Computed values

Calculations on LiInGeSe4 [I-4] with PBEsol yield a cell volume (14 atoms) of 353.0 Å³.